Computed values

Q: What does r2SCAN meta-GGA give for Ru3AuAl4 (Pmmm) (remark: metallic, and in good metals electrons carry most of the heat)?
A: The electronic thermal conductivity LσT at 300 K (Wiedemann–Franz) is 180 W/m·K, the B/G ratio is 1.72, the longitudinal sound velocity v_L is 6.27 km s⁻¹, the shear sound velocity is 3.59 km s⁻¹, the mean sound speed is 3.99 km s⁻¹, the Debye temperature θ_D is 496 K and the minimum lattice thermal conductivity is 1.3 W/m·K.

Q: What does r2SCAN meta-GGA give for GdScGe (I4/mmm) (remark: metallic, and in good metals electrons carry most of the heat)?
A: The κ_e at 300 K (Wiedemann–Franz, PBEsol) is 9.8 W/m·K, the B/G ratio is 1.45, the longitudinal sound velocity v_L is 4.71 km s⁻¹, the shear sound velocity is 2.82 km s⁻¹, the mean sound speed is 3.12 km s⁻¹, the Debye temperature θ_D is 324 K and the minimum lattice thermal conductivity is 0.70 W/m·K.

Q: What does r2SCAN meta-GGA give for La3GdO (Pm-3m) (remark: without scattering by electrons or spins; metallic, and in good metals electrons carry most of the heat; the lattice part leaves out scattering by electrons, so may be too high)?
A: The κ_e at 300 K (Wiedemann–Franz, PBEsol) is 16.00 W/m·K, the BTE-calculated LTC along the a axis at 300 K using r2SCAN is 7.14 W/m·K, the component of the lattice thermal conductivity tensor along b at 300 K (DFT-r2SCAN, BTE) is 7.14 W/m·K, the lattice contribution to the c-axis thermal conductivity at 300 K from Boltzmann transport theory at the r2SCAN level is 7.14 W/m·K, the Tr(κ_L)/3 of the isotopically pure material at 300 K (BTE, r2SCAN functional) is 7.31 W/m·K and the maximum directional lattice thermal conductivity at 300 K from the Boltzmann transport equation with r2SCAN is 7.14 W/m·K.

Task: estimate the r2SCAN meta-GGA result for Sc2ZrPdCu2Al3 (Amm2) (remark: metallic, and in good metals electrons carry most of the heat).
Answer: electronic thermal conductivity LσT at 300 K (Wiedemann–Franz) 13 W/m·K, B/G ratio 2.21, longitudinal sound velocity v_L 5.90 km s⁻¹, shear sound velocity 3.13 km s⁻¹, mean sound speed 3.50 km s⁻¹, Debye temperature θ_D 406 K and minimum lattice thermal conductivity 1.0 W/m·K

Task: estimate the r2SCAN meta-GGA result for HoRh3B2 (P6/mmm) (remark: metallic, and in good metals electrons carry most of the heat).
Answer: electronic thermal conductivity LσT at 300 K (Wiedemann–Franz) 22 W/m·K, B/G ratio 1.99, longitudinal sound velocity v_L 6.01 km s⁻¹, shear sound velocity 3.30 km s⁻¹, mean sound speed 3.68 km s⁻¹, Debye temperature θ_D 466 K and minimum lattice thermal conductivity 1.3 W/m·K

Task: estimate the r2SCAN meta-GGA result for LaZnAl2Si (I4mm) (remark: metallic, and in good metals electrons carry most of the heat).
Answer: electronic thermal conductivity LσT at 300 K (Wiedemann–Franz) 29 W/m·K, B/G ratio 1.95, longitudinal sound velocity v_L 5.39 km s⁻¹, shear sound velocity 2.97 km s⁻¹, mean sound speed 3.31 km s⁻¹, Debye temperature θ_D 367 K and minimum lattice thermal conductivity 0.87 W/m·K

Task: estimate the r2SCAN meta-GGA result for La2Pd6Zn (P-3m1) (remark: metallic, and in good metals electrons carry most of the heat).
Answer: electronic thermal conductivity LσT at 300 K (Wiedemann–Franz) 57 W/m·K, B/G ratio 3.42, longitudinal sound velocity v_L 4.08 km s⁻¹, shear sound velocity 1.87 km s⁻¹, mean sound speed 2.11 km s⁻¹, Debye temperature θ_D 235 K and minimum lattice thermal conductivity 0.61 W/m·K

Q: What does r2SCAN meta-GGA give for CaYZn2 (Fm-3m) (remark: metallic, and in good metals electrons carry most of the heat)?
A: The electronic thermal conductivity LσT at 300 K (Wiedemann–Franz) is 29 W/m·K, the B/G ratio is 1.50, the longitudinal sound velocity v_L is 4.57 km s⁻¹, the shear sound velocity is 2.71 km s⁻¹, the mean sound speed is 3.00 km s⁻¹, the Debye temperature θ_D is 314 K and the minimum lattice thermal conductivity is 0.68 W/m·K.

Q: What does r2SCAN meta-GGA give for LaMgCuZn (F-43m) (remark: metallic, and in good metals electrons carry most of the heat)?
A: The electronic thermal conductivity LσT at 300 K (Wiedemann–Franz) is 19 W/m·K, the B/G ratio is 2.54, the longitudinal sound velocity v_L is 3.99 km s⁻¹, the shear sound velocity is 2.03 km s⁻¹, the mean sound speed is 2.27 km s⁻¹, the Debye temperature θ_D is 245 K and the minimum lattice thermal conductivity is 0.59 W/m·K.

Q: What does r2SCAN meta-GGA give for HfNb3C4 (Pm-3m) (remark: metallic, and in good metals electrons carry most of the heat)?
A: The electronic thermal conductivity LσT at 300 K (Wiedemann–Franz) is 28 W/m·K, the B/G ratio is 1.40, the longitudinal sound velocity v_L is 7.96 km s⁻¹, the shear sound velocity is 4.82 km s⁻¹, the mean sound speed is 5.33 km s⁻¹, the Debye temperature θ_D is 702 K and the minimum lattice thermal conductivity is 1.9 W/m·K.

Task: estimate the r2SCAN meta-GGA result for YZrP2 (R-3m) (remark: metallic, and in good metals electrons carry most of the heat).
Answer: electronic thermal conductivity LσT at 300 K (Wiedemann–Franz) 34 W/m·K, B/G ratio 1.54, longitudinal sound velocity v_L 6.61 km s⁻¹, shear sound velocity 3.90 km s⁻¹, mean sound speed 4.32 km s⁻¹, Debye temperature θ_D 471 K and minimum lattice thermal conductivity 1.1 W/m·K

Task: estimate the r2SCAN meta-GGA result for CaZnGe (P-6m2) (remark: metallic, and in good metals electrons carry most of the heat).
Answer: electronic thermal conductivity LσT at 300 K (Wiedemann–Franz) 6.2 W/m·K, B/G ratio 1.37, longitudinal sound velocity v_L 4.97 km s⁻¹, shear sound velocity 3.02 km s⁻¹, mean sound speed 3.33 km s⁻¹, Debye temperature θ_D 355 K and minimum lattice thermal conductivity 0.78 W/m·K

Task: estimate the r2SCAN meta-GGA result for Mg3PtAu2 (P4/mmm) (remark: metallic, and in good metals electrons carry most of the heat).
Answer: electronic thermal conductivity LσT at 300 K (Wiedemann–Franz) 110 W/m·K, B/G ratio 3.32, longitudinal sound velocity v_L 3.64 km s⁻¹, shear sound velocity 1.69 km s⁻¹, mean sound speed 1.90 km s⁻¹, Debye temperature θ_D 221 K and minimum lattice thermal conductivity 0.60 W/m·K

Task: estimate the r2SCAN meta-GGA result for LaMgPdGe2 (I-4m2) (remark: metallic, and in good metals electrons carry most of the heat).
Answer: electronic thermal conductivity LσT at 300 K (Wiedemann–Franz) 36 W/m·K, B/G ratio 1.66, longitudinal sound velocity v_L 4.90 km s⁻¹, shear sound velocity 2.83 km s⁻¹, mean sound speed 3.15 km s⁻¹, Debye temperature θ_D 344 K and minimum lattice thermal conductivity 0.79 W/m·K

Task: estimate the r2SCAN meta-GGA result for Sr2Ir2InSi (P4mm) (remark: metallic, and in good metals electrons carry most of the heat).
Answer: electronic thermal conductivity LσT at 300 K (Wiedemann–Franz) 18 W/m·K, B/G ratio 1.39, longitudinal sound velocity v_L 3.59 km s⁻¹, shear sound velocity 2.18 km s⁻¹, mean sound speed 2.41 km s⁻¹, Debye temperature θ_D 247 K and minimum lattice thermal conductivity 0.53 W/m·K

Q: What does r2SCAN meta-GGA give for Sr2Rh2Zn (Immm) (remark: metallic, and in good metals electrons carry most of the heat)?
A: The electronic thermal conductivity LσT at 300 K (Wiedemann–Franz) is 38 W/m·K, the B/G ratio is 2.55, the longitudinal sound velocity v_L is 3.93 km s⁻¹, the shear sound velocity is 1.99 km s⁻¹, the mean sound speed is 2.24 km s⁻¹, the Debye temperature θ_D is 236 K and the minimum lattice thermal conductivity is 0.55 W/m·K.